Computed values

1T-nickel ditelluride; revTPSS; unit cell volume (3 atoms) 66.72 Å³
VRu2Ni (P4/mmm); DFT-PBEsol; unit cell volume (4 atoms) 49.64 Å³; volume per atom 12.41 Å³
La2RbTlO4 (P-6m2); OFR2; unit cell volume (Z = 1) 151.7 Å³
B6NP3Sb2 (P3m1); DFT (r2SCAN); unit cell volume 154.8 Å³; number of formula units Z 1
GaMgPt2 (P4/mmm); AM05; unit cell volume 60.24 Å³; number of atoms in the cell 4
CuPdLi (Imma); SevenNet-0 (machine-learned potential); unit cell volume 185.6 Å³; number of formula units Z 4; volume per atom 15.47 Å³
Al3Ga2PAs4 (Imm2); MACE-MPA-0 (machine-learned potential); unit cell volume 459.0 Å³; number of formula units Z 2; volume per atom 22.95 Å³
RuAg4O5 (P-1); DFT (r2SCAN); unit cell volume 301.4 Å³; number of atoms in the cell 20; volume per atom 15.07 Å³
Ir12Rh3Mn (P4/mmm); DFT (r2SCAN); unit cell volume 224.6 Å³; number of atoms in the cell 16
yttrium tribromide (YBr3) (C2/m); PBE+D3(BJ); unit cell volume (Z = 4) 548.2 Å³
TiHf2C2 (R-3m); DFT (LDA); unit cell volume (hexagonal axes, Z = 3) 199.0 Å³
GaB2As3 (P3m1); MACE-MPA-0 (machine-learned potential); unit cell volume 100.2 Å³; number of atoms in the cell 6